At the r2SCAN level, orthorhombic Zr$_2$Co$_3$Cu$_4$ (space group Fmmm, #69) shows a volume per atom of 13.4 Å³ per atom.
According to HSE06, tetragonal BaPdInAl$_2$ (space group I4mm, #107) has a volume per atom of 24.0 Å³ per atom.
According to r2SCAN, CaAg2Ga5 (space group Immm) has a volume per atom of 19.4 Å³ per atom.
According to r2SCAN, monoclinic Ti$_5$TaN$_6$ (space group C2/m, #12) has a volume per atom of 9.7 Å³ per atom.